Simulation summary

compound  symmetry  theory  result
Y2Ir2Si2C  C2/m  r²SCAN  field gradient Vzz (Y) 2.08 ×10²¹ V/m²; field gradient's asymmetry (Y) 0.01; field gradient Vzz (Si) 2.77 ×10²¹ V/m²; field gradient's asymmetry (Si) 0.29; field gradient Vzz (C) -3.27 ×10²¹ V/m²; field gradient's asymmetry (C) 0.24
triclinic C₁₇H₁₀Br₂O₄S  P1̄, #2  r²SCAN+rVV10  field gradient Vzz (S) -1.58 ×10²¹ V/m²; field gradient's asymmetry (S) 0.43; quadrupole coupling size (S) 2.66 MHz; highest NQR line (S) 1.37 MHz
orthorhombic MnNbTaB₄  Imm2, #44  r²SCAN  field gradient Vzz (Ta) 7.39 ×10²¹ V/m²; field gradient's asymmetry (Ta) 0.54; quadrupole coupling size (Ta) 566 MHz; highest NQR line (Ta) 118 MHz; field gradient Vzz (Nb) 3.85 ×10²¹ V/m²; field gradient's asymmetry (Nb) 0.39
orthorhombic Mg₃K₂SiP₄  C222, #21  r²SCAN  field gradient Vzz (K) -0.98 ×10²¹ V/m²; field gradient's asymmetry (K) 0.95; quadrupole coupling size (K) 1.43 MHz; highest NQR line (K) 0.815 MHz; field gradient Vzz (Si) 0.34 ×10²¹ V/m²; field gradient's asymmetry (Si) 0.04
monoclinic Cr₃AlCa₆Si₆O₂₄  C2/c, #15  r²SCAN+U  field gradient Vzz (Al) 0.88 ×10²¹ V/m²; field gradient's asymmetry (Al) 0.20; quadrupole coupling size (Al) 3.12 MHz; highest NQR line (Al) 0.928 MHz
tetragonal PtMoV₂  P4/mmm, #123  r²SCAN  field gradient Vzz (V) 1.29 ×10²¹ V/m²; quadrupole coupling size (V) 1.62 MHz; highest NQR line (V) 0.347 MHz; field gradient Vzz (Mo) -4.58 ×10²¹ V/m²; field gradient's asymmetry (Mo) 0.00
MnTaSe4  P2/m  r²SCAN+rVV10  field gradient Vzz (Mn) 2.20 ×10²¹ V/m²; field gradient's asymmetry (Mn) 0.21; quadrupole coupling size (Mn) 17.6 MHz; highest NQR line (Mn) 5.23 MHz; field gradient Vzz (Ta) 14.8 ×10²¹ V/m²; field gradient's asymmetry (Ta) 0.54
tetragonal Zn₂SiS₄  I4̄2m, #121  r²SCAN  field gradient Vzz (Zn) 0.76 ×10²¹ V/m²; field gradient's asymmetry (Zn) 0.00; quadrupole coupling size (Zn) 2.23 MHz; highest NQR line (Zn) 0.669 MHz; field gradient Vzz (Si) 0.31 ×10²¹ V/m²; field gradient's asymmetry (Si) 0.00
tetragonal Ir₂LaGe₂  I4/mmm, #139  r²SCAN  field gradient Vzz (La) -7.49 ×10²¹ V/m²; field gradient's asymmetry (La) 0.00; quadrupole coupling size (La) 37.3 MHz; highest NQR line (La) 8.00 MHz; field gradient Vzz (Ge) 5.43 ×10²¹ V/m²; field gradient's asymmetry (Ge) 0.00
hexagonal RuNiBa₂O₆  P6₃/mmc, #194  r²SCAN+U  field gradient Vzz (Ni) -0.66 ×10²¹ V/m²; field gradient's asymmetry (Ni) 0.00; quadrupole coupling size (Ni) 2.57 MHz; highest NQR line (Ni) 1.29 MHz; field gradient Vzz (Ru) 1.26 ×10²¹ V/m²; field gradient's asymmetry (Ru) 0.00
monoclinic AgAcCaTe₃  P2₁/m, #11  r²SCAN+rVV10  field gradient Vzz (Ac) -13.1 ×10²¹ V/m²; field gradient's asymmetry (Ac) 0.40
trigonal ScY₂S₃  P3̄m1, #164  r²SCAN  field gradient Vzz (Y) -0.34 ×10²¹ V/m²; field gradient's asymmetry (Y) 0.00; field gradient Vzz (Sc) 0.15 ×10²¹ V/m²; field gradient's asymmetry (Sc) 0.00; quadrupole coupling size (Sc) 0.822 MHz; highest NQR line (Sc) 0.176 MHz
EuCrH5  Pnma  r²SCAN  field gradient Vzz (Eu) 4.31 ×10²¹ V/m²; field gradient's asymmetry (Eu) 0.18; quadrupole coupling size (Eu) 94.0 MHz; highest NQR line (Eu) 28.0 MHz; field gradient Vzz (Cr) 2.05 ×10²¹ V/m²; field gradient's asymmetry (Cr) 0.56
tetragonal Zn₅PdMg₂  I4/mmm, #139  r²SCAN  field gradient Vzz (Mg) -0.58 ×10²¹ V/m²; field gradient's asymmetry (Mg) 0.15; quadrupole coupling size (Mg) 2.80 MHz; highest NQR line (Mg) 0.837 MHz; field gradient Vzz (Pd) -1.07 ×10²¹ V/m²; field gradient's asymmetry (Pd) 0.00
tetragonal ZnCoLa₂C  P4/mmm, #123  r²SCAN  field gradient Vzz (La) -29.4 ×10²¹ V/m²; field gradient's asymmetry (La) 0.14; quadrupole coupling size (La) 147 MHz; highest NQR line (La) 31.3 MHz; field gradient Vzz (Co) -10.9 ×10²¹ V/m²; field gradient's asymmetry (Co) 0.06
monoclinic MnCdRbBr₅  C2/c, #15  r²SCAN+U+rVV10  field gradient Vzz (Mn) -1.50 ×10²¹ V/m²; field gradient's asymmetry (Mn) 0.80; quadrupole coupling size (Mn) 11.9 MHz; highest NQR line (Mn) 3.26 MHz
monoclinic NpTl₂O₂F₄  C2/m, #12  r²SCAN+U  field gradient Vzz (Tl) -4.06 ×10²¹ V/m²; field gradient's asymmetry (Tl) 0.44; field gradient Vzz (O) 3.34 ×10²¹ V/m²; field gradient's asymmetry (O) 0.13; quadrupole coupling size (O) 2.07 MHz; highest NQR line (O) 0.618 MHz
triclinic IrCsHF₆  P1, #1  r²SCAN  field gradient Vzz (Cs) -2.30 ×10²¹ V/m²; field gradient's asymmetry (Cs) 0.82; quadrupole coupling size (Cs) 0.190 MHz; highest NQR line (Cs) 0.038 MHz; field gradient Vzz (H) 1.06 ×10²¹ V/m²; field gradient's asymmetry (H) 0.07
Ba5Ru2O9(O2)  C2/c  r²SCAN  field gradient Vzz (Ru) -1.45 ×10²¹ V/m²; field gradient's asymmetry (Ru) 0.43; quadrupole coupling size (Ru) 16.1 MHz; highest NQR line (Ru) 4.67 MHz
triclinic C₇H₁₁NO₈Sr  P1̄, #2  r²SCAN+rVV10  field gradient Vzz (Sr) -2.34 ×10²¹ V/m²; field gradient's asymmetry (Sr) 0.77; quadrupole coupling size (Sr) 17.3 MHz; highest NQR line (Sr) 2.73 MHz; field gradient Vzz (N) -8.52 ×10²¹ V/m²; field gradient's asymmetry (N) 0.23
tetragonal Bi₄Zn₂CaSr  I4mm, #107  r²SCAN+rVV10  field gradient Vzz (Sr) 0.91 ×10²¹ V/m²; field gradient's asymmetry (Sr) 0.00; quadrupole coupling size (Sr) 6.70 MHz; highest NQR line (Sr) 1.12 MHz; field gradient Vzz (Ca) 0.36 ×10²¹ V/m²; field gradient's asymmetry (Ca) 0.00
PbTiO3  P21/c  r²SCAN  field gradient Vzz (Pb) 16.2 ×10²¹ V/m²; field gradient's asymmetry (Pb) 0.59; field gradient Vzz (Ti) 4.02 ×10²¹ V/m²; field gradient's asymmetry (Ti) 0.64; quadrupole coupling size (Ti) 24.0 MHz; highest NQR line (Ti) 4.92 MHz
cubic In₈Mg₁₅Ba₆  Fm3̄m, #225  r²SCAN  field gradient Vzz (Ba) 8.70 ×10²¹ V/m²; field gradient's asymmetry (Ba) 0.00; quadrupole coupling size (Ba) 49.7 MHz; highest NQR line (Ba) 24.8 MHz; field gradient Vzz (In) -1.89 ×10²¹ V/m²; field gradient's asymmetry (In) 0.00
monoclinic ScYb₂SbO₆  P2₁/c, #14  r²SCAN  field gradient Vzz (Sc) 0.74 ×10²¹ V/m²; field gradient's asymmetry (Sc) 0.58; quadrupole coupling size (Sc) 3.92 MHz; highest NQR line (Sc) 0.811 MHz; field gradient Vzz (Sb) -1.80 ×10²¹ V/m²; field gradient's asymmetry (Sb) 0.73